Simulation summary

Task: estimate the HSE06 result for MgAl2Se4 (space group No. 121).
Answer: unit cell volume 353.8 Å³ and number of formula units Z 2

Q: What does r²SCAN+rVV10 give for CoNi2Cu3Zn3Al3 (space group Cmm2)?
A: The unit cell volume is 287.8 Å³ and the number of atoms in the cell is 24.

Q: What does LDA give for Rh5Cd2SiB2 (space group No. 127)?
A: The unit cell volume (Z = 2) is 248.0 Å³.

Task: estimate the PET-OMat-S (machine-learned potential) result for Heusler TmAu2In (space group No. 225).
Answer: unit cell volume (Z = 4) 331.8 Å³ and volume per atom 20.74 Å³

Q: What does PET-OMAD-S (machine-learned potential) give for TaTi3V6Cu2 (space group R3m)?
A: The unit cell volume (hexagonal axes, Z = 3) is 504.3 Å³ and the volume per atom is 14.01 Å³.

Q: What does PET-OMAD-S (machine-learned potential) give for YScTa2Ir4SbP3 (space group No. 6)?
A: The unit cell volume (Z = 1) is 220.5 Å³.

Q: What does r²SCAN give for Ag2SiAs2 (space group No. 122)?
A: The unit cell volume is 412.0 Å³, the number of formula units Z is 4 and the volume per atom is 20.60 Å³.

Q: What does HSE12s give for LaCoSi2 (space group No. 63) (remark: doubtful)?
A: The unit cell volume (16 atoms) is 303.5 Å³.

Q: What does r²SCAN+D3(BJ) give for NaSi (space group No. 156)?
A: The unit cell volume (4 atoms) is 102.2 Å³.

Q: What does r²SCAN give for ZnSe (space group No. 217)?
A: The unit cell volume is 463.1 Å³ and the number of atoms in the cell is 16.

Q: What does PBEsol give for ScTaFe (space group No. 69)?
A: The unit cell volume is 394.8 Å³ and the number of atoms in the cell is 24.

Task: estimate the r²SCAN result for Mg2Ga (space group No. 129).
Answer: unit cell volume (6 atoms) 123.3 Å³ and volume per atom 20.55 Å³